Ti₄BCS₂ [P3̄m1] by r2SCAN -> volume of the unit cell 102.9 Å³, number of atoms in the cell 8, volume per atom 12.86 Å³
Ti₂ZrN [C2/m] by MS-PBEl -> volume of the unit cell (Z = 2) 121.9 Å³
GaAlSb2 [P3m1] by r2SCAN -> volume of the unit cell 349.8 Å³, number of formula units Z 3
Zr₃LiTe₆ [P3̄1m] by rev-vdW-DF2 -> volume of the unit cell 281.1 Å³, number of formula units Z 1
2H-NbLiS₂ by PBEsol -> volume of the unit cell 123.4 Å³, number of atoms in the cell 8
Pb₃NBi [Pm3̄m] by PET-OMAD-S (machine-learned potential) -> volume of the unit cell 128.1 Å³, number of atoms in the cell 5
V₂MgO₆ [C2] by r2SCAN -> volume of the unit cell 306.2 Å³, number of atoms in the cell 18
InPd₆Gd₂ [P3̄m1] by MACE-MPA-0 (machine-learned potential) -> volume of the unit cell (Z = 1) 176.0 Å³
SnTiSr₂O₆ [I4/m] by optB88-vdW -> volume of the unit cell (20 atoms) 259.8 Å³, volume per atom 12.99 Å³
Cu4CdSn [F-43m] by r2SCAN -> volume of the unit cell (Z = 4) 349.7 Å³
Ti3Rh6Fe2Co [C2/m] by PBEsol -> volume of the unit cell (24 atoms) 314.3 Å³
InIr₂U₂ [P4/mbm] by PBEsol -> volume of the unit cell (10 atoms) 199.7 Å³
Pt₃CaP [P4/nmm] by r2SCAN+rVV10 -> volume of the unit cell (10 atoms) 173.9 Å³
PtCaOF₂ [P3̄m1] by r2SCAN -> volume of the unit cell (10 atoms) 143.2 Å³, volume per atom 14.32 Å³
Zn₂Ag₃K [Cmcm] by r2SCAN -> volume of the unit cell 522.7 Å³, number of atoms in the cell 24, volume per atom 21.78 Å³
Pu₃HgCs₂O₁₂ [C2/m] by r2SCAN -> volume of the unit cell (36 atoms) 652.7 Å³
Al₃GaIn₃As₇ [R3m] by GFN1-xTB (tight binding) -> volume of the unit cell (hexagonal axes) 1015 Å³, number of atoms in the cell 42, volume per atom 24.16 Å³
TiZrBa₂O₆ [Fm3̄m] by r2SCAN -> volume of the unit cell (40 atoms) 550.5 Å³
CdSnAs2 [P-4m2] by LDA -> volume of the unit cell (4 atoms) 107.9 Å³
TiSiO₄ [Pmn2₁] by MACE-MPA-0 (machine-learned potential) -> volume of the unit cell (Z = 2) 111.8 Å³
AlSe₂ [P1̄] by PET-OMat-S+D3(BJ) (machine-learned potential) -> volume of the unit cell 149.5 Å³, number of atoms in the cell 6, volume per atom 24.92 Å³
NbCoP [P-62m] by SOGGA -> volume of the unit cell (Z = 3) 111.5 Å³, volume per atom 12.39 Å³
Zn₃SSeTe [Imm2] by PET-OMAD-S (machine-learned potential) -> volume of the unit cell 276.5 Å³, number of atoms in the cell 12
Fe3Cr2P6TeO24 [R3] by r2SCAN+U -> volume of the unit cell (hexagonal axes, 108 atoms) 1277 Å³